Computed values

Si-terminated X1 oxyorthosilicate-type La2SiO5(010) with an Ag(111) overlayer by r2SCAN+rVV10 with HSE06 band edges -> n-type barrier height 2.51 eV
film of Au(111) on NbRuSb(110) by r2SCAN+rVV10 with HSE06 band edges (remark: this method failed a lab check: a barrier's change between two metals on one substrate) -> n-type barrier height 0.418 eV, p-type barrier height 0.575 eV
film of tetragonal YSi2(001) on hexagonal ZnS(10-10) [4H polytype] by r2SCAN+rVV10 with HSE06 band edges (remark: this method failed a lab check: a barrier's change between two metals on one substrate) -> n-type barrier height 1.78 eV, p-type barrier height 1.66 eV
P63/mmc Nb2GaC(0001) on Pnma LaRhO3(110) by r2SCAN+rVV10 with HSE06 band edges (remark: this method failed a lab check: a barrier's change between two metals on one substrate) -> n-type barrier height 0.904 eV, p-type barrier height 1.24 eV
WP2 on β-Ga2O3(100) by r2SCAN with HSE06 band edges (remark: this method failed its lab check) -> n-type barrier height 1.59 eV, p-type barrier height 2.60 eV
amorphous Y0.7Sm0.3O1.5 gate dielectric on GaAs by r2SCAN with hybrid band edges (remark: a learned potential made the glass; this method failed its lab check; 4f levels left out) -> electron injection barrier 1.853 eV, hole injection barrier 2.492 eV
GaN(10-10)/W2B interface by r2SCAN with HSE06 band edges (remark: this method failed its lab check) -> n-type barrier height 0.67 eV, p-type barrier height 2.48 eV
film of Cu(100) on Si2N2O(110) by r2SCAN+rVV10 with HSE06 band edges (remark: this method failed a lab check: a barrier's change between two metals on one substrate) -> n-type barrier height 4.02 eV, p-type barrier height 2.63 eV
Al2O3(01−12) (corundum type) with an Au(001) overlayer by r2SCAN+rVV10 with HSE06 band edges -> n-type barrier height 4.54 eV [experiment: Au on Al2O3 (amorphous): Schottky barrier for electrons = 4.1 eV (ALD film on (100) Si, not crystallized, internal photoemission)]
β-Ga2O3(001)/ScP interface by r2SCAN with HSE06 band edges (remark: this method failed its lab check) -> n-type barrier height 0.05 eV, p-type barrier height 4.14 eV
C_(Ge,Si) at the PtSi(110)/Si0.5Ge0.5(111) interface, 1.25·10¹⁴ at./cm² by r²SCAN (remark: another sort of site lies lower; the Fermi level reaches a band edge; an idealized interface; this method failed its lab check) -> ΦBn 0.66 eV, valence-band Schottky barrier -0.07 eV
Fm-3m ErAs(100) on P42/mnm TiO2(100) by r2SCAN+rVV10 with HSE06 band edges (remark: this method failed a lab check: a barrier's change between two metals on one substrate; 4f levels left out) -> n-type barrier height 0.47 eV, p-type barrier height 2.91 eV